DFT results

AlWO<sub>4</sub> (space group #109); r²SCAN; magnetic moment per atom: 0.00 Bohr magnetons per atom
ScTi<sub>2</sub>Ru<sub>3</sub> (space group #65); r²SCAN; magnetic moment per atom: 0.00 Bohr magnetons per atom
Ba4YBi2NbO12 (space group P2/m); r²SCAN; magnetic moment per atom: 0.00 Bohr magnetons per atom
Hf<sub>2</sub>Co<sub>3</sub>Ir (space group #166); r²SCAN; magnetic moment per atom: 0.68 Bohr magnetons per atom
cadmium titanate (space group #26); r2SCANh; magnetic moment per atom: 0.00 Bohr magnetons per atom
Co<sub>3</sub>Pt<sub>5</sub> (space group #65); r²SCAN; magnetic moment per atom: 1.03 Bohr magnetons per atom
LaAuO<sub>2</sub> (space group #11); r²SCAN; magnetic moment per atom: 0.00 Bohr magnetons per atom
Bi<sub>15</sub>AuGe<sub>16</sub>Te<sub>48</sub> (space group #5); r2SCAN+rVV10; magnetic moment per atom: 0.00 Bohr magnetons per atom